Calculated properties

Mn2IrBr8 (C2/m) by r2SCAN+U+rVV10 -> E_hull 21 meV/atom, density of states at the Fermi level 0.25 per eV per atom, γ_band 6.5 mJ/(mol K²), density 5.19 g/cm^3, E_form (SOC) -0.809 eV atom⁻¹
BaPd2Ga (R-3m), -1.5% isotropic strain within the (0001) plane by PBEsol+DMFT -> electronic specific heat coefficient 4.664 mJ/(mol K²)
SrLa2Ni4Ga2 (C2/m) by r2SCAN -> E_hull 32 meV/atom, E_coh 4.19 eV atom⁻¹, density of states at the Fermi level 0.61 per eV per atom, γ_band 12.87 mJ/(mol K²), density 6.87 g/cm^3
Co8RhS8 (Fm-3m) by r2SCAN -> vib. entropy (50 K) 15 J/(mol K), vib. entropy (100 K) 78 J/(mol K), vib. entropy (200 K) 236 J/(mol K), vib. entropy (298 K) 369 J/(mol K), vib. entropy (600 K) 641 J/(mol K), vib. entropy (1000 K) 852 J/(mol K)
Y6Pd2Al (Immm) by r2SCAN -> E_hull 4 meV/atom, E_coh 4.59 eV atom⁻¹, density of states at the Fermi level 0.72 per eV per atom, γ_band 15.30 mJ/(mol K²), density 5.39 g/cm^3
La8CoNiRh2 (Cmmm) by r2SCAN -> E_hull 66 meV/atom, E_coh 4.63 eV atom⁻¹, density of states at the Fermi level 0.82 per eV per atom, γ_band 23.3 mJ/(mol K²), density 6.12 g/cm^3
CuTe3 (R-3m) by r2SCAN+rVV10 -> E_hull 87 meV/atom, E_coh 2.86 eV atom⁻¹, density of states at the Fermi level 0.49 per eV per atom, γ_band 4.64 mJ/(mol K²), density 7.40 g/cm^3, E_form (SOC) 0.052 eV atom⁻¹
La2PdPt3Si4 (P-4m2) by r2SCAN -> E_hull 0.0 meV/atom, E_coh 5.92 eV atom⁻¹, density of states at the Fermi level 0.49 per eV per atom, γ_band 11.5 mJ/(mol K²), density 9.82 g/cm^3, E_form (SOC) -1.149 eV atom⁻¹
NiCu3Al4 (Cmmm) by PBEsol+DMFT -> electronic specific heat coefficient 4.280 mJ/(mol K²)
Sr3P2S8 (R-3c) by r2SCAN+rVV10 -> vib. entropy (50 K) 51 J/(mol K), vib. entropy (100 K) 139 J/(mol K), vib. entropy (200 K) 285 J/(mol K), vib. entropy (298 K) 391 J/(mol K), vib. entropy (600 K) 602 J/(mol K), vib. entropy (1000 K) 763 J/(mol K)
Ba12InGa5 (C2/m) by r2SCAN -> E_hull 39 meV/atom, E_coh 2.60 eV atom⁻¹, density of states at the Fermi level 0.74 per eV per atom, γ_band 31.3 mJ/(mol K²), density 4.41 g/cm^3
NbIr3 (Pm-3m), +2% uniaxial strain along [110] by PBEsol+DMFT -> electronic specific heat coefficient 3.636 mJ/(mol K²)
V5Ga (Cmmm) by r2SCAN -> E_hull 25 meV/atom, E_coh 4.53 eV atom⁻¹, density of states at the Fermi level 0.80 per eV per atom, γ_band 11.34 mJ/(mol K²), density 6.55 g/cm^3
BaCdSbF (P4/nmm) by r2SCAN+rVV10 -> molar heat capacity at constant volume at 50 K 45.2 J/(mol K), molar heat capacity at constant volume at 100 K 75.6 J/(mol K), molar heat capacity at constant volume at 200 K 92.0 J/(mol K), molar heat capacity at constant volume at 298 K 96.0 J/(mol K), molar heat capacity at constant volume at 600 K 98.8 J/(mol K), molar heat capacity at constant volume at 1000 K 99.6 J/(mol K)
ZrNiCuGa (F-43m) by r2SCAN -> E_hull 64 meV/atom, E_coh 4.72 eV atom⁻¹, density of states at the Fermi level 0.36 per eV per atom, γ_band 3.36 mJ/(mol K²), density 8.22 g/cm^3
Pd2Sn4Sb (R-3m) by r2SCAN -> E_hull 77 meV/atom, E_coh 3.62 eV atom⁻¹, density of states at the Fermi level 0.48 per eV per atom, γ_band 7.98 mJ/(mol K²), density 7.96 g/cm^3, E_form (SOC) -0.211 eV atom⁻¹